First-principles data

1. ZnMnCrO4 (P43): r²SCAN unit cell volume (Z = 4) 292.3 Å³, volume per atom 10.44 Å³
2. Rb₂U₂ZrS₆ (C2/m, No. 12): r2SCAN+rVV10 volume of the conventional unit cell (Z = 2) 633.2 Å³
3. BaCuSi (P213): r²SCAN unit cell volume (Z = 4) 289.8 Å³, volume per atom 24.15 Å³
4. Pb₂SnTiO₆ (Pmm2, No. 25): GGA-PBEsol volume of the conventional unit cell (Z = 1) 131.4 Å³
5. CsDy5S8 (C2/m): r2SCAN+rVV10 conventional cell volume 749.0 Å³, number of formula units Z 2, volume per atom 26.75 Å³
6. zinc-blende AlP (F-43m): PET-OMAD-S (machine-learned potential) volume of the conventional unit cell 163.7 Å³, number of atoms in the cell 8
7. Ba3HfZr2Sb6 (C2/m): HSE06 volume of the unit cell (24 atoms) 773.3 Å³
8. LuAl₂₆B₅₄ (P6/mmm, No. 191): GGA-PBEsol unit cell volume (81 atoms) 694.2 Å³
9. cubic potassium hexafluorosilicate (Fm3̄m, No. 225): r²SCAN conventional cell volume (36 atoms) 518.8 Å³
10. InGa₂AlP₄ (Pm, No. 6): GGA-PBE unit cell volume 177.6 Å³, number of formula units Z 1
11. NbMo (Imma, No. 74): PET-OMAD-S (machine-learned potential) volume of the conventional unit cell 130.7 Å³, number of formula units Z 4, volume per atom 16.34 Å³
12. WCo₅ (P6̄2m, No. 189): MACE-MPA-0 (machine-learned potential) unit-cell volume 68.36 Å³, number of formula units Z 1
13. HfVMoGa4 (I-4m2): HSE06 unit cell volume (14 atoms) 217.4 Å³
14. rock-salt HfN (Fm-3m): SevenNet-l3i5 (machine-learned potential) volume of the unit cell (8 atoms) 93.40 Å³
15. HfMoN₂ (P6₃/mmc, No. 194): r²SCAN unit cell volume 86.56 Å³, number of formula units Z 2
16. cubic niobium-tin: vdW-DF2 unit cell volume 160.1 Å³, number of atoms in the cell 8, volume per atom 20.01 Å³
17. TaNbP2 (P-6m2): PET-OMat-S (machine-learned potential) conventional cell volume 192.9 Å³, number of atoms in the cell 12, volume per atom 16.07 Å³
18. IrZnGa2 (P42nm): r²SCAN cell volume V 283.4 Å³, number of formula units Z 4
19. Hf2NiS4 (Cm): r2SCAN+rVV10 cell volume V 261.5 Å³, number of formula units Z 2
20. L21 NbFe₂Al: GGA-PBEsol cell volume V (Z = 4) 199.8 Å³
21. Rb3MnF7 (P4/mbm): HSE06 conventional cell volume (22 atoms) 391.8 Å³, volume per atom 17.81 Å³
22. CuSn4 (P3121): r2SCAN+rVV10 volume of the conventional unit cell (Z = 3) 359.7 Å³
23. CdAs (Pbca, No. 61): PET-OMat-S (machine-learned potential) cell volume V 397.9 Å³, number of atoms in the cell 16, volume per atom 24.87 Å³
24. Au4CdP12 (P21/c): r²SCAN cell volume 663.7 Å³, number of atoms in the cell 34, volume per atom 19.52 Å³